r²SCAN+U run on Mg2NiWO6 (R3), at 600 K finished: a-axis κ_ph within one 100 nm crystallite = 2.7 W/(m·K), κ_L ∥ b (within one 100 nm grain) = 2.7 W/(m·K), c-axis lattice thermal conductivity of a single 100 nm grain = 2.5 W/(m·K)
r2SCAN run on CoPd6Cu (Fm-3m) finished: modulus of rigidity = 52.8 GPa, Young's modulus of elasticity = 144 GPa, Poisson's ratio σ = 0.36, density ρ = 11.1 g/cm³, bulk modulus under hydrostatic loading = 175 GPa, universal anisotropy index (5G_V/G_R + K_V/K_R − 6) = 1.3
r2SCAN run on YCuO3 (P63cm) (remark: has imaginary modes; without LO-TO splitting) finished: top zone-centre optical mode = 750 cm^-1
r2SCAN run on Sr2Ir2Zn3Ga (Cm) finished: hyperbolic bandwidth = 0.00 eV, absorptive part ε_2 of the interband dielectric function averaged from 800 to 2500 nm = 31